crystal; space group; theory; result
orthorhombic Zr2CuSi4; Cmcm, No. 63; r²SCAN; "elastic constant C11 252 GPa; elastic constant C12 85.3 GPa; elastic constant C13 88.5 GPa; elastic constant C22 189 GPa; elastic constant C23 84.2 GPa; elastic constant C33 267 GPa"
cubic LaScMg2; Fm-3m, No. 225; r²SCAN; "elastic constant C11 56.7 GPa; elastic constant C12 33.4 GPa; elastic constant C44 42.3 GPa"
trigonal La3ScAl8; P3m1, No. 156; r²SCAN; "elastic constant C11 141 GPa; elastic constant C12 40.8 GPa; elastic constant C13 45.3 GPa; elastic constant C33 114 GPa; elastic constant C44 51.5 GPa; elastic constant C14 0.0 GPa"
monoclinic C12H22Si2; P2_1/c, No. 14; r²SCAN+rVV10; elastic constant C46 -2.7 GPa
Cu2ZnIn2S5; Cm; r²SCAN; elastic constant C46 -5.8 GPa
tetragonal YZrCo2; P4/mmm, No. 123; r²SCAN; "elastic constant C11 192 GPa; elastic constant C12 44.0 GPa; elastic constant C13 57.6 GPa; elastic constant C33 203 GPa; elastic constant C44 50.8 GPa; elastic constant C66 54.5 GPa"
(H3O)Al(H5O2)F5·2H2O; Pc; r²SCAN+rVV10 and r²SCAN; "elastic constant C11 71.4 GPa; elastic constant C12 18.5 GPa; elastic constant C13 17.9 GPa; elastic constant C22 81.4 GPa; elastic constant C23 22.1 GPa; elastic constant C33 62.1 GPa"
rhombohedral YMg3Zn8; R3m, No. 160; r²SCAN; "elastic constant C11 132 GPa; elastic constant C12 48.7 GPa; elastic constant C13 42.4 GPa; elastic constant C33 139 GPa; elastic constant C44 40.0 GPa; elastic constant C14 -9.7 GPa"
EuBS3O12; C2/c; r²SCAN; elastic constant C46 -7.2 GPa
WMoSe3S; P3m1; r²SCAN+rVV10; "elastic constant C11 206 GPa; elastic constant C12 46.9 GPa; elastic constant C13 11.0 GPa; elastic constant C33 49.0 GPa; elastic constant C44 16.1 GPa; elastic constant C14 0.0 GPa"
Rb2PdBrCl3; Amm2; r²SCAN+rVV10; "elastic constant C44 11.2 GPa; elastic constant C55 10.3 GPa; elastic constant C66 10.0 GPa"
monoclinic Al2Te4O11; P2_1/c, No. 14; r²SCAN; "elastic constant C44 54.9 GPa; elastic constant C55 37.2 GPa; elastic constant C66 32.6 GPa; elastic constant C15 4.6 GPa; elastic constant C25 -7.5 GPa; elastic constant C35 -16.5 GPa"